DFT results

Ta2V (P4/nmm) by r2SCAN => cell volume (6 atoms) 99.34 Å³
CaZn2Al2 (Fmmm) by r2SCAN => cell volume (Z = 4) 379.8 Å³
Sr2RuO5 (P21/c) by r2SCAN => cell volume (32 atoms) 467.5 Å³
W5GeSi2 (Ima2) by PBEsol => cell volume (Z = 4) 462.2 Å³
AuPAs (P3m1) by HSE06 => cell volume (Z = 1) 53.22 Å³
Pb2HgSnS4 (Pmm2) by r2SCAN => cell volume (Z = 1) 197.6 Å³, volume per atom 24.69 Å³
CsCl-type ruthenium aluminide by vdW-DF-cx => cell volume (2 atoms) 26.53 Å³
Mn3O5F (C2/m) by r2SCAN+U => cell volume 354.2 Å³, number of atoms in the cell 36
SrCa2SSe2 (Immm) by LDA => cell volume 298.9 Å³, number of formula units Z 2
FeRhCu4 (Amm2) by HISS => cell volume 152.6 Å³, number of atoms in the cell 12
Ga6PAs5 (C222) by PET-OMAD-S (machine-learned potential) => cell volume (24 atoms) 533.9 Å³, volume per atom 22.25 Å³
Ti2SnPtS8 (P2/m) by r2SCAN+D3(BJ) => cell volume 242.3 Å³, number of formula units Z 1
HgCdSiTe4 (I-4) by r2SCAN+rVV10 => cell volume 471.9 Å³, number of atoms in the cell 14, volume per atom 33.71 Å³
TaMoAs2 (P-3m1) by MACE-MPA-0 (machine-learned potential) => cell volume (Z = 1) 66.59 Å³, volume per atom 16.65 Å³
LaInO (Cmcm) by HSE06 => cell volume (Z = 4) 287.2 Å³
fluorite-type AuIn2 by PET-OMAD-S (machine-learned potential) => cell volume 279.6 Å³, number of formula units Z 4